Calculated properties

[r2SCAN+rVV10] monoclinic ordered Mg0.5Cd0.5Sb in P21/c, No. 14: volumetric mass density = 5.53 g/cm³, E_compound − E_competing phases = 30 meV/atom, cohesive energy per atom = 2.39 eV atom⁻¹
[r2SCAN+rVV10] trigonal As2Se in P-3m1, No. 164: As–As nearest-neighbor distance = 2.52 angstrom, closest As–Se contact distance = 2.61 angstrom